Simulation summary

Calculations on FeCu5Al2 (P4/mmm) with r2SCAN yield a mean atomic volume of 12 Å3/atom.

With PBEsol on HSE06 bands with spin–orbit coupling, we obtain for germanium(II) sulfide (P3m1) (-1% biaxial strain in the (0001) plane) an electron mobility averaged over all directions at room temperature of 109.9 cm² V⁻¹ s⁻¹, an electron mobility at room temperature averaged over directions in the strained plane of 127.5 cm² V⁻¹ s⁻¹, a μ$_p$ at room temperature (isotropic average) of 41.47 cm² V⁻¹ s⁻¹, a hole mobility at room temperature averaged over directions in the strained plane of 16.12 cm² V⁻¹ s⁻¹ and a hole mobility μ$_h$ normal to the plane of strain at room temperature of 92.17 cm² V⁻¹ s⁻¹. In experiments on unstrained GeS (orthorhombic, Pnma), the hole mobility is 90 cm²/(V s).